r2SCAN+rVV10 with HSE06 band edges gives Fm-3m Th(100) on Fd-3m C(100) (remark: this method failed a lab check: a barrier's change between two metals on one substrate) an electron barrier of 4.14 eV and a hole barrier of 1.17 eV. r2SCAN+rVV10 predicts that the monoclinic TiO (20-1)/rhombohedral PtCoO2 (01-12) interface has a work of separation of 3.28 J/m², a shortest distance across of 2.10 Å and a contact potential of -2.17 eV.